Simulation summary

r2SCAN+rVV10 with HSE06 band edges run on 1T-HfS2, interstitial Li atom (Li_i), growth conditions giving the lowest defect formation energy finished: defect formation enthalpy with the Fermi energy at midgap = -0.83 eV
revM11 run on Rb2CrH5 (P4/mmm), neutral H vacancy (2-fold site), 32-atom cell (remark: not the ground state) finished: computed width of the largest electronic gap close to EF = 5.632 eV, computed highest occupied to lowest unoccupied eigenvalue gap = 5.632 eV, net spin magnetic moment per cell = 13 Bohr magnetons, largest atomic spin magnetic moment = 3.378 Bohr magnetons